Computed values

| formula | system | method | remark | result |
|---|---|---|---|---|
| non-crystalline InGaZnO$_4$ | Ni interstitial defect | HSE | this method missed its lab check; a learned potential made the glass; only 3 of 6 sites gave a value | SD of vertical charge transition level from E$_{VBM}$ across defect sites (q: 0 → +1) 0.48 eV |
| amorphous Si4O5N2 | In on Si's site | HSE | this method missed its lab check in oxides; a learned potential made the glass; HSE06 spreads holes too much in silica | SD of vertical charge transition level from E$_{VBM}$ across defect sites (q: 0 → -1) 0.51 eV; SD of vertical charge transition level from E$_{VBM}$ across defect sites (q: -2 → -1) 1.35 eV |
| non-crystalline Ta$_2$O$_5$ | substitutional S on the Ta site | HSE | this method missed its lab check; a learned potential made the glass; often inside a band | SD of vertical charge transition level from E$_{VBM}$ across defect sites (q: 0 → +1) 0.40 eV |
| non-crystalline SiN$_{1.333}$ | Ni interstitial defect | HSE | this method missed its lab check in oxides; a learned potential made the glass; only 2 of 6 sites gave a value | SD of vertical charge transition level from E$_{VBM}$ across defect sites (q: +1 → 0) 0.26 eV |
| non-crystalline Al$_2$O$_3$ | substitutional Si on the O site | HSE | this method missed its lab check; a learned potential made the glass; often inside a band | SD of vertical charge transition level from E$_{VBM}$ across defect sites (q: -1 → -2) 0.56 eV |
| non-crystalline La$_2$O$_3$ | Cl interstitial defect | HSE | this method missed its lab check; a learned potential made the glass | SD of vertical charge transition level from E$_{VBM}$ across defect sites (q: 0 → -1) 0.29 eV |
| amorphous ZrSiO4 | Ge on Si's site | HSE | this method missed its lab check; a learned potential made the glass; often inside a band | SD of vertical charge transition level from E$_{VBM}$ across defect sites (q: -1 → -2) 0.51 eV |